{"formula": "Cu2SnTe3", "sg": "Imm2", "xc": "rev-vdW-DF2", "volume of the conventional unit cell (12 atoms) [Å³]": 360.0}
{"formula": "MoLiO3", "sg": "R3c", "xc": "r²SCAN", "cell volume V (hexagonal axes) [Å³]": 306.9, "number of atoms in the cell": 30}
{"formula": "PbFrF5", "sg": "Imma", "xc": "r²SCAN", "unit cell volume (Z = 4) [Å³]": 635.3}
{"formula": "HfZr2N3", "sg": "P-3m1", "xc": "PET-OMat-S (machine-learned potential)", "cell volume V (6 atoms) [Å³]": 71.88, "volume per atom [Å³]": 11.98}
{"formula": "Rb5ZnGeBr3", "sg": "P21/m", "xc": "r²SCAN", "volume of the unit cell [Å³]": 1585, "number of formula units Z": 4}
{"formula": "SnGe2STe2", "sg": "P3m1", "xc": "PET-OMAD-S (machine-learned potential)", "volume of the conventional unit cell (Z = 1) [Å³]": 152.7, "volume per atom [Å³]": 25.44}
{"formula": "LuSeO3F", "sg": "P21/m", "xc": "SevenNet-l3i5 (machine-learned potential)", "unit cell volume [Å³]": 193.9, "number of formula units Z": 2}
{"formula": "Co3Nb", "sg": "P63mc", "xc": "DFT-LDA", "volume of the unit cell [Å³]": 276.0, "number of atoms in the cell": 24, "volume per atom [Å³]": 11.50}
{"formula": "AlCdAsTe", "sg": "R3m", "xc": "GGA-PBEsol", "unit cell volume (hexagonal axes, Z = 3) [Å³]": 334.7}
{"formula": "Ga3MnY2", "sg": "P63/mmc", "xc": "MACE-MPA-0 (machine-learned potential)", "conventional cell volume (Z = 2) [Å³]": 229.2}
{"formula": "Al2ZrO5", "sg": "Cmcm", "xc": "r²SCAN", "volume of the conventional unit cell [Å³]": 356.7, "number of atoms in the cell": 32}
{"formula": "GaCu4Y", "sg": "Cmmm", "xc": "r²SCAN+SOC", "cell volume (12 atoms) [Å³]": 179.8}
{"formula": "Hf3N2", "sg": "R-3c", "xc": "r²SCAN", "volume of the conventional unit cell (hexagonal axes) [Å³]": 411.8, "number of formula units Z": 6, "volume per atom [Å³]": 13.73}
{"formula": "ordered YIn0.5Al0.5", "sg": "P4/mmm", "xc": "r²SCAN", "volume of the conventional unit cell [Å³]": 100.0, "number of atoms in the cell": 4}
{"formula": "Ir3CoSb4Te4", "sg": "R3", "xc": "HSE", "cell volume (hexagonal axes) [Å³]": 773.7, "number of atoms in the cell": 36, "volume per atom [Å³]": 21.49}
{"formula": "BaSiTeO6", "sg": "P-6c2", "xc": "r²SCAN", "cell volume V [Å³]": 250.6, "number of formula units Z": 2, "volume per atom [Å³]": 13.92}
{"formula": "Zr4Hf2CN5", "sg": "C2/m", "xc": "r²SCAN", "conventional cell volume [Å³]": 289.0, "number of atoms in the cell": 24, "volume per atom [Å³]": 12.04}
{"formula": "Ga3CuAs2Se2", "sg": "P-4m2", "xc": "OFR2", "cell volume V (8 atoms) [Å³]": 175.3}
{"formula": "SnAuK", "sg": "C2/m", "xc": "r²SCAN", "unit-cell volume [Å³]": 364.0, "number of formula units Z": 4}
{"formula": "rock-salt ZrN", "xc": "r²SCAN", "cell volume (Z = 4) [Å³]": 96.56}
{"formula": "Ba2ZnMoO6", "sg": "Fm-3m", "xc": "MACE-MPA-0 (machine-learned potential)", "unit cell volume [Å³]": 557.2, "number of atoms in the cell": 40}
{"formula": "LiAgSO4", "sg": "I-4", "xc": "HSE", "volume of the unit cell [Å³]": 197.9, "number of atoms in the cell": 14}
{"formula": "Rh", "sg": "R-3m", "xc": "PET-OMAD-S (machine-learned potential)", "volume of the conventional unit cell (hexagonal axes, 9 atoms) [Å³]": 121.3, "volume per atom [Å³]": 13.48}
{"formula": "CaMgVI6", "sg": "P312", "xc": "HSE06+D3", "cell volume (Z = 1) [Å³]": 332.9}
{"formula": "rhombohedral graphite (C)", "xc": "vdW-DF-cx", "unit cell volume (hexagonal axes, 6 atoms) [Å³]": 51.09}
{"formula": "Cu2NaS2", "sg": "P-3m1", "xc": "r²SCAN", "unit cell volume (Z = 1) [Å³]": 84.85}
{"formula": "SnAlIr2Fe12", "sg": "P2/m", "xc": "GGA-PBEsol", "conventional cell volume (16 atoms) [Å³]": 195.0}
{"formula": "PdSi", "sg": "I4/mmm", "xc": "r²SCAN", "unit-cell volume [Å³]": 157.8, "number of formula units Z": 4, "volume per atom [Å³]": 19.72}
{"formula": "PtVS2Se2", "sg": "Pm", "xc": "rev-vdW-DF2", "conventional cell volume [Å³]": 231.7, "number of atoms in the cell": 12}
{"formula": "Li2TeBr6", "sg": "P-31m", "xc": "optB88-vdW", "cell volume (9 atoms) [Å³]": 249.2}
{"formula": "VNi2Bi", "sg": "Cmcm", "xc": "r²SCAN", "unit-cell volume (Z = 4) [Å³]": 275.0}
{"formula": "Hf4C2SbP", "sg": "P-6m2", "xc": "r²SCAN", "cell volume [Å³]": 129.8, "number of atoms in the cell": 8, "volume per atom [Å³]": 16.22}